mBEEF run on HfW3Se7Te (P3m1) (remark: doubtful: it includes the strain energy of another functional's geometry) finished: formation energy = -0.54 eV per atom
r2SCAN+rVV10 run on Ba2Ag5Sn3 (Ibam) finished: formation energy = -0.36 eV per atom
LAK run on PbHf3O7 (P2_1/m) (remark: doubtful: it includes the strain energy of another functional's geometry) finished: formation energy = -3.48 eV per atom
revPBE+D3 run on sulvanite Cu3VS4 finished: formation energy = -0.47 eV per atom
DFT-r2SCAN run on HfNiAs (P-6m2), no spin finished: formation energy = -0.85 eV per atom
DFT-r2SCAN run on BaLaAg2 (P2_1/m) finished: formation energy = -0.22 eV per atom
r2SCAN+U run on ScMo2O6 (P21) finished: formation energy = -2.53 eV per atom
r2SCAN+rVV10 run on AgNb2F12 (P-1) finished: formation energy = -2.96 eV per atom
DFT-r2SCAN run on CsNaAgF6 (C2) finished: formation energy = -1.96 eV per atom
DFT-r2SCAN run on SrIr2Sb2 (P2_1/m) finished: formation energy = -0.58 eV per atom
DFT-r2SCAN run on PbHfS3 (Pnma) finished: formation energy = -1.36 eV per atom
DFT-r2SCAN run on LiDy2Pd5 (I4/mmm) finished: formation energy = -0.87 eV per atom
DFT-r2SCAN run on Tm3Au3Sb4 (I-43d) finished: formation energy = -0.88 eV per atom
r2SCAN+U run on MnSnTeO6 (P-31c) finished: formation energy = -1.64 eV per atom
DFT-r2SCAN run on LaScGe2 (Pnma) finished: formation energy = -0.86 eV per atom
r2SCAN+rVV10 run on Ta8InBi (I4mm) finished: formation energy = 0.04 eV per atom
DFT-r2SCAN run on RbTl3Ca8CoTa10NbO39 (P1) finished: formation energy = -2.96 eV per atom
DFT-r2SCAN run on YbRuGe (P4/nmm) finished: formation energy = -0.67 eV per atom
r2SCAN+U run on Ag7CuF12 (P-1) finished: formation energy = -1.34 eV per atom
r2SCAN+rVV10 run on C18H16B2F8N4 (P-1) finished: formation energy = -0.67 eV per atom
r2SCAN+U run on cobalt(II) arsenate (Amm2) finished: formation energy = -1.37 eV per atom [experiment: Co3(AsO4)2 (phase not stated): formation enthalpy = -1864.3 kJ/mol (298.15 K)]
DFT-r2SCAN run on Sr2AlO4 (I4/mmm) finished: formation energy = -2.90 eV per atom
r2SCAN+rVV10 run on BaRhBiAs (P4/nmm) finished: formation energy = -0.81 eV per atom
DFT-r2SCAN run on PdIn5S8 (F-43m) finished: formation energy = -0.67 eV per atom